Calculations on intermetallic SrCu2GaAl (Imm2, orthorhombic) with DFT (r2SCAN) yield an E_above_hull of 123 meV/atom, an atomisation energy per atom of 3.45 eV atom⁻¹, a DOS(E_F) of 0.42 per eV per atom, a Sommerfeld parameter γ from the bare DOS at E_F of 4.95 mJ/(mol K²) and a ρ_calc of 5.42 g/cm^3.

With DFT (r2SCAN), we obtain for La5AuGa4Al15 (I4mm) an E_above_hull of 2 meV/atom, an atomisation energy per atom of 4.05 eV atom⁻¹, a DOS(E_F) of 0.54 per eV per atom, a Sommerfeld parameter γ from the bare DOS at E_F of 31.5 mJ/(mol K²), a ρ_calc of 5.05 g/cm^3 and a formation energy per atom including spin-orbit coupling of -0.524 eV atom⁻¹.

Calculations on ZrTi3Ru2 (P4/mmm) with DFT (r2SCAN) yield an E_above_hull of 43 meV/atom, an atomisation energy per atom of 5.92 eV atom⁻¹, a DOS(E_F) of 0.63 per eV per atom, a Sommerfeld parameter γ from the bare DOS at E_F of 8.88 mJ/(mol K²) and a ρ_calc of 7.48 g/cm^3.

Calculations on intermetallic VMo5Cr4 (P4/mmm, tetragonal) with DFT (r2SCAN) yield an E_above_hull of 161 meV/atom, an atomisation energy per atom of 4.56 eV atom⁻¹, a DOS(E_F) of 0.48 per eV per atom, a Sommerfeld parameter γ from the bare DOS at E_F of 11.3 mJ/(mol K²) and a ρ_calc of 8.91 g/cm^3.

Calculations on Sc2ZrCu3 (P4/mmm) with DFT (r2SCAN) yield an E_above_hull of 23 meV/atom, an atomisation energy per atom of 4.45 eV atom⁻¹, a DOS(E_F) of 0.65 per eV per atom, a Sommerfeld parameter γ from the bare DOS at E_F of 9.18 mJ/(mol K²) and a ρ_calc of 6.03 g/cm^3.

With DFT (r2SCAN), we obtain for intermetallic TaCoPd2 (Amm2, orthorhombic) an E_above_hull of 108 meV/atom, an atomisation energy per atom of 5.47 eV atom⁻¹, a DOS(E_F) of 0.51 per eV per atom, a Sommerfeld parameter γ from the bare DOS at E_F of 4.76 mJ/(mol K²), a ρ_calc of 13.13 g/cm^3 and a formation energy per atom including spin-orbit coupling of -0.250 eV atom⁻¹.

With DFT (r2SCAN), we obtain for intermetallic Sc8RhAg2 (C2/m, monoclinic) an E_above_hull of 16 meV/atom, an atomisation energy per atom of 4.25 eV atom⁻¹, a DOS(E_F) of 0.48 per eV per atom, a Sommerfeld parameter γ from the bare DOS at E_F of 12.5 mJ/(mol K²) and a ρ_calc of 4.76 g/cm^3.

With DFT (r2SCAN), we obtain for the lanthanum zinc aluminum silicide La2Zn4AlSi3 (P-4m2, tetragonal) an E_above_hull of 27 meV/atom, an atomisation energy per atom of 3.61 eV atom⁻¹, a DOS(E_F) of 0.28 per eV per atom, a Sommerfeld parameter γ from the bare DOS at E_F of 6.6 mJ/(mol K²) and a ρ_calc of 5.73 g/cm^3.

Calculations on intermetallic Hf3Ag (Pm-3n, cubic) with DFT (r2SCAN) yield an E_above_hull of 151 meV/atom, an atomisation energy per atom of 5.42 eV atom⁻¹, a DOS(E_F) of 0.96 per eV per atom, a Sommerfeld parameter γ from the bare DOS at E_F of 9.04 mJ/(mol K²), a ρ_calc of 13.01 g/cm^3 and a formation energy per atom including spin-orbit coupling of 0.075 eV atom⁻¹.

Calculations on intermetallic EuPdIn2 (Cmcm, orthorhombic) with DFT (r2SCAN) yield an E_above_hull of 0.0 meV/atom, an atomisation energy per atom of 3.49 eV atom⁻¹, a DOS(E_F) of 0.59 per eV per atom, a Sommerfeld parameter γ from the bare DOS at E_F of 5.56 mJ/(mol K²) and a ρ_calc of 8.59 g/cm^3.

With DFT (r2SCAN), we obtain for In2Ga3Bi (C2/m) an E_above_hull of 112 meV/atom, an atomisation energy per atom of 2.52 eV atom⁻¹, a DOS(E_F) of 0.38 per eV per atom, a Sommerfeld parameter γ from the bare DOS at E_F of 5.34 mJ/(mol K²), a ρ_calc of 7.00 g/cm^3 and a formation energy per atom including spin-orbit coupling of 0.087 eV atom⁻¹.

With DFT (r2SCAN), we obtain for Ti5FeSb2 (I4/mcm) an E_above_hull of 31 meV/atom, an atomisation energy per atom of 4.59 eV atom⁻¹, a DOS(E_F) of 0.92 per eV per atom, a Sommerfeld parameter γ from the bare DOS at E_F of 17.44 mJ/(mol K²), a ρ_calc of 6.43 g/cm^3 and a formation energy per atom including spin-orbit coupling of -0.438 eV atom⁻¹.

Calculations on intermetallic MgGa9Al2 (P6/mmm, hexagonal) with DFT (r2SCAN) yield an E_above_hull of 144 meV/atom, an atomisation energy per atom of 2.77 eV atom⁻¹, a DOS(E_F) of 0.42 per eV per atom, a Sommerfeld parameter γ from the bare DOS at E_F of 11.9 mJ/(mol K²) and a ρ_calc of 5.47 g/cm^3.

With DFT (r2SCAN), we obtain for intermetallic NbFe2Pt9 (P4/mmm, tetragonal) an E_above_hull of 0.0 meV/atom, an atomisation energy per atom of 6.02 eV atom⁻¹, a DOS(E_F) of 0.52 per eV per atom, a Sommerfeld parameter γ from the bare DOS at E_F of 14.5 mJ/(mol K²), a ρ_calc of 18.07 g/cm^3 and a formation energy per atom including spin-orbit coupling of -0.426 eV atom⁻¹.

With DFT (r2SCAN), we obtain for intermetallic La5Ni2In4 (Pbam, orthorhombic) an E_above_hull of 2 meV/atom, an atomisation energy per atom of 4.08 eV atom⁻¹, a DOS(E_F) of 0.70 per eV per atom, a Sommerfeld parameter γ from the bare DOS at E_F of 18.1 mJ/(mol K²) and a ρ_calc of 7.17 g/cm^3.

With DFT (r2SCAN), we obtain for the yttrium tin antimonide Y4Sn2Sb (I-42d, tetragonal) an E_above_hull of 39 meV/atom, an atomisation energy per atom of 4.64 eV atom⁻¹, a DOS(E_F) of 0.60 per eV per atom, a Sommerfeld parameter γ from the bare DOS at E_F of 10.01 mJ/(mol K²), a ρ_calc of 5.96 g/cm^3 and a formation energy per atom including spin-orbit coupling of -0.989 eV atom⁻¹.